First-principles data

- CsLiS₂Zn (I-4m2, tetragonal): WC unit cell volume (Z = 2) 223.4 Å³
- BiSF (P63mc): r2SCAN+D3(BJ) unit cell volume 127.8 Å³, number of formula units Z 2
- TiCo6Ge6 (P6/mmm): r2SCAN meta-GGA unit cell volume 163.5 Å³, number of formula units Z 1
- Mo₃S₈W (Imm2, orthorhombic): GFN1-xTB (tight binding) (remark: doubtful: it relaxed to a cell whose proportions differ from the given one's by over 8%) unit cell volume (24 atoms) 421.8 Å³, volume per atom 17.57 Å³
- AlC₂Ti₄ (Cmcm, orthorhombic): r2SCAN meta-GGA unit cell volume 369.9 Å³, number of formula units Z 4
- palmierite-type O₈Sr₃V₂: DFT (PBEsol) unit cell volume (hexagonal axes) 538.2 Å³, number of atoms in the cell 39
- CuSeSnTe (R3m, rhombohedral): PET-OMat-S (machine-learned potential) unit cell volume (hexagonal axes, 12 atoms) 282.7 Å³
- Br₂In₂S₄Zr (C2/m, monoclinic): r2SCAN+rVV10 unit cell volume (Z = 2) 454.1 Å³, volume per atom 25.23 Å³
- Ga₃Se₂Te₂ (C2/m, monoclinic): PET-OMat-S (machine-learned potential) unit cell volume 348.0 Å³, number of formula units Z 2, volume per atom 24.86 Å³
- Al₂MoTa₂W₃ (Pm, monoclinic): HSE12s unit cell volume (8 atoms) 126.3 Å³
- Nb₃Sb₄Ta (Pmm2, orthorhombic): PET-MAD-S 1.6 (machine-learned potential) unit cell volume 171.2 Å³, number of atoms in the cell 8, volume per atom 21.40 Å³
- AsIn₂Sb (I-42d, tetragonal): r2SCAN+rVV10 unit cell volume 499.8 Å³, number of atoms in the cell 16
- O₂PbSeZr (P4/mmm, tetragonal): SevenNet-l3i5 (machine-learned potential) unit cell volume (5 atoms) 97.39 Å³
- BiSSc (P4/nmm, tetragonal): PET-OMat-S (machine-learned potential) unit cell volume 144.0 Å³, number of formula units Z 2, volume per atom 24.01 Å³
- alpha-OSn (P4/nmm, tetragonal): HSE06 hybrid DFT unit cell volume 72.44 Å³, number of atoms in the cell 4
- Al₃Ga₄InSb₈ (P1, triclinic): DFT (PBEsol) unit cell volume 472.7 Å³, number of formula units Z 1
- Mo₄Sc₃ (I4/mmm, tetragonal): r2SCAN meta-GGA unit cell volume (Z = 2) 262.6 Å³
- AgS₂Y (I4₁md, tetragonal): r2SCAN meta-GGA unit cell volume (Z = 4) 351.8 Å³, volume per atom 21.99 Å³
- As₂Cr (Pnnm, orthorhombic): r2SCAN meta-GGA unit cell volume (6 atoms) 106.5 Å³, volume per atom 17.75 Å³
- O₈Ru₃W (C2/m, monoclinic): PET-OMAD-S (machine-learned potential) unit cell volume (Z = 2) 253.9 Å³
- HfNbN2 (P-3m1): DFT (PBEsol) unit cell volume 86.91 Å³, number of atoms in the cell 8
- PbTe (P6₃/mmc, hexagonal): OFR2 unit cell volume 136.6 Å³, number of atoms in the cell 4, volume per atom 34.14 Å³
- Cu₂Pu (Imma, orthorhombic): r2SCAN meta-GGA unit cell volume (12 atoms) 213.2 Å³
- MoTe₂ (P2₁/m, monoclinic): PBE+D3(BJ) unit cell volume (12 atoms) 290.9 Å³